| formula | space group | theory | result |
|---|---|---|---|
| Ca2MgBiN | P4/mmm | r²SCAN | unit cell volume 106.2 Å³; number of formula units Z 1 |
| eitelite Na2Mg(CO3)2 | - | revPBE | unit cell volume (hexagonal axes) 377.5 Å³; number of atoms in the cell 33 |